Simulation summary

Task: estimate the r2SCAN meta-GGA result for monoclinic Ho2Fe2Si2C [C2/m] (remark: With all its spins parallel, the crystal lies 32 meV per spin above this order in r2SCAN, which is far less than in the model. So its spins don't follow the model, and none of these values can be relied on).
Answer: Curie Weiss temperature without 4f moments -716 K